{"formula": "orthorhombic UK₂OSe₃", "sg": "Immm, orthorhombic", "xc": "r2SCAN+rVV10", "density-of-states mass of conduction electrons [m_0]": 5.3, "conduction band effective density of states Nc at 300 K [per cm³]": 3.1e+20, "gap to the next-higher conduction band [eV]": 0.00, "mh [m_0]": 1.1, "hole DOS mass mdh [m_0]": 2.8, "Nv at 300 K [per cm³]": 1.2e+20}
{"formula": "Sr2HgNpS5", "sg": "Cmc21", "xc": "r2SCAN+rVV10", "density-of-states mass of conduction electrons [m_0]": 6.5, "conduction band effective density of states Nc at 300 K [per cm³]": 4.2e+20, "splitting between the lowest CB and the next like-spin CB [eV]": 0.00, "energy distance to the bottom of the conduction band of opposite spin [eV]": 0.77, "mh [m_0]": 0.88, "hole DOS mass mdh [m_0]": 0.64}
{"formula": "cubic carnegieite AlNaSiO₄", "xc": "r2SCAN", "density-of-states mass of conduction electrons [m_0]": 0.52, "conduction band effective density of states Nc at 300 K [per cm³]": 9.4e+18, "gap to the next-higher conduction band [eV]": 2.57, "mh [m_0]": 11, "hole DOS mass mdh [m_0]": 20, "Nv at 300 K [per cm³]": 2.2e+21}
{"formula": "CoVO4", "sg": "C2/m", "xc": "r2SCAN+U", "density-of-states mass of conduction electrons [m_0]": 11, "conduction band effective density of states Nc at 300 K [per cm³]": 8.8e+20, "gap to the next-higher conduction band [eV]": 0.00, "mh [m_0]": 3.8, "hole DOS mass mdh [m_0]": 9.2, "Nv at 300 K [per cm³]": 7e+20}
{"formula": "monoclinic KNaV₄O₉·2H₂O", "sg": "C2/c, monoclinic", "xc": "r2SCAN+U", "density-of-states mass of conduction electrons [m_0]": 10, "conduction band effective density of states Nc at 300 K [per cm³]": 8.2e+20, "splitting between the lowest CB and the next like-spin CB [eV]": 0.14, "mh [m_0]": 12, "hole DOS mass mdh [m_0]": 13, "Nv at 300 K [per cm³]": 1.2e+21}
{"formula": "YMnInS3", "sg": "Cmcm", "xc": "r2SCAN", "density-of-states mass of conduction electrons [m_0]": 5.4, "conduction band effective density of states Nc at 300 K [per cm³]": 3.1e+20, "splitting between the lowest CB and the next like-spin CB [eV]": 0.00, "mh [m_0]": 1.2, "hole DOS mass mdh [m_0]": 1.8, "Nv at 300 K [per cm³]": 5.8e+19}
{"formula": "Cr2NbV3(PO4)6", "sg": "P1", "xc": "r2SCAN+U", "density-of-states mass of conduction electrons [m_0]": 21, "conduction band effective density of states Nc at 300 K [per cm³]": 2.4e+21, "splitting between the lowest CB and the next like-spin CB [eV]": 0.06, "energy distance to the bottom of the conduction band of opposite spin [eV]": 0.00, "mh [m_0]": 26, "hole DOS mass mdh [m_0]": 9.8}
{"formula": "monoclinic FeLi₃H₇", "sg": "Cm, monoclinic", "xc": "r2SCAN", "density-of-states mass of conduction electrons [m_0]": 2.9, "conduction band effective density of states Nc at 300 K [per cm³]": 1.3e+20, "gap to the next-higher conduction band [eV]": 1.81, "mh [m_0]": 13, "hole DOS mass mdh [m_0]": 29, "Nv at 300 K [per cm³]": 3.9e+21}
{"formula": "monoclinic U₂Tl₃RbS₆", "sg": "C2/m, monoclinic", "xc": "r2SCAN+rVV10", "density-of-states mass of conduction electrons [m_0]": 9.5, "conduction band effective density of states Nc at 300 K [per cm³]": 7.4e+20, "splitting between the lowest CB and the next like-spin CB [eV]": 0.03, "mh [m_0]": 3.0, "hole DOS mass mdh [m_0]": 3.7, "Nv at 300 K [per cm³]": 1.8e+20}
{"formula": "monoclinic Ag₂YF₆", "sg": "C2/m, monoclinic", "xc": "r2SCAN", "density-of-states mass of conduction electrons [m_0]": 15, "conduction band effective density of states Nc at 300 K [per cm³]": 1.5e+21, "splitting between the lowest CB and the next like-spin CB [eV]": 3.03, "energy distance to the bottom of the conduction band of opposite spin [eV]": 3.00, "mh [m_0]": 6.5, "hole DOS mass mdh [m_0]": 5.7}
{"formula": "C10H10Br2Cl4CuN2", "sg": "C2/c", "xc": "r2SCAN+rVV10", "density-of-states mass of conduction electrons [m_0]": 10, "conduction band effective density of states Nc at 300 K [per cm³]": 8.2e+20, "splitting between the lowest CB and the next like-spin CB [eV]": 0.00, "energy distance to the bottom of the conduction band of opposite spin [eV]": 1.65, "mh [m_0]": 31, "hole DOS mass mdh [m_0]": 12}
{"formula": "TlScCr2O8", "sg": "P-3m1", "xc": "r2SCAN", "density-of-states mass of conduction electrons [m_0]": 5.9, "conduction band effective density of states Nc at 300 K [per cm³]": 3.6e+20, "gap to the next-higher conduction band [eV]": 0.00, "mh [m_0]": 2.9, "hole DOS mass mdh [m_0]": 4.9, "Nv at 300 K [per cm³]": 2.7e+20}